First-principles data

* KHC2O (space group P-1): r²SCAN+rVV10 cell volume V (80 atoms) 972.8 Å³, volume per atom 12.16 Å³
* Ti$_{2}$Te (space group I4/mmm): DFT-LDA volume of the conventional unit cell (6 atoms) 104.8 Å³, volume per atom 17.47 Å³
* CsRb$_{3}$Pd$_{2}$Se$_{4}$ (space group Cm): SevenNet-l3i5+D3(BJ) (machine-learned potential) unit cell volume 596.2 Å³, number of atoms in the cell 20
* Sr2AgO2Cl (space group R-3m): r²SCAN volume of the unit cell (hexagonal axes, 18 atoms) 400.7 Å³, volume per atom 22.26 Å³
* Ag$_{2}$GaAlS$_{4}$ (space group I-4): GGA-PBE cell volume 349.8 Å³, number of atoms in the cell 16
* AuCoS$_{2}$ (space group P6$_{3}$/mmc): BLYP+U cell volume 148.8 Å³, number of atoms in the cell 8
* ZrTiN$_{2}$ (space group R-3m): r²SCAN cell volume (hexagonal axes, 12 atoms) 129.8 Å³
* Ge (space group Ia-3): SevenNet-0 (machine-learned potential) cell volume (16 atoms) 349.9 Å³, volume per atom 21.87 Å³
* LaFe$_{9}$Al$_{4}$ (space group I4/mcm): r²SCAN volume of the conventional unit cell (56 atoms) 810.3 Å³, volume per atom 14.47 Å³
* AuAg$_{4}$In (space group Cmmm): PET-OMat-S (machine-learned potential) volume of the conventional unit cell 222.5 Å³, number of atoms in the cell 12
* Sc$_{6}$In$_{2}$O (space group Fm-3m): MACE-MPA-0 (machine-learned potential) cell volume 735.6 Å³, number of formula units Z 4
* Mn2Pd9Au (space group P4/mmm): r²SCAN unit cell volume 181.2 Å³, number of atoms in the cell 12, volume per atom 15.10 Å³
* Hf$_{2}$CoNiPt$_{2}$Si$_{4}$ (space group Cm): GGA-PBEsol unit cell volume 287.4 Å³, number of atoms in the cell 20
* AuYTe$_{2}$ (space group R3m): GGA-PBE volume of the unit cell (hexagonal axes, Z = 3) 446.4 Å³, volume per atom 37.20 Å³
* HgGaTeI (space group P3m1): HSE06+D3 unit cell volume 136.0 Å³, number of atoms in the cell 4
* Sc3Ag2Zn3 (space group P-62m): GGA-PBEsol conventional cell volume (8 atoms) 147.7 Å³, volume per atom 18.47 Å³
* NaCdVF6 (space group P-31c): PBE+U cell volume V (Z = 2) 251.8 Å³
* Y2ZrScSn4 (space group Cm): vdW-DF-cx unit-cell volume 396.6 Å³, number of atoms in the cell 16, volume per atom 24.79 Å³
* As$_{2}$Te$_{2}$S (space group C2/m): r²SCAN+rVV10 unit cell volume (Z = 4) 540.6 Å³
* YPtGa5 (space group P4/mmm): r²SCAN cell volume (7 atoms) 128.9 Å³
* lithium zinc orthogermanate (Li$_{2}$ZnGeO$_{4}$) (space group C2/m): GGA-PBEsol volume of the unit cell 142.9 Å³, number of formula units Z 2
* Ca4Al3CrSiBO14 (space group P1): r²SCAN+U unit cell volume (Z = 1) 289.7 Å³
* Ti$_{2}$SbS (space group R3m): MACE-MPA-0 (machine-learned potential) unit cell volume (hexagonal axes) 208.8 Å³, number of atoms in the cell 12
* Sc$_{4}$PdNi$_{2}$Cu (space group R-3m): vdW-DF-C09 volume of the conventional unit cell (hexagonal axes) 383.7 Å³, number of atoms in the cell 24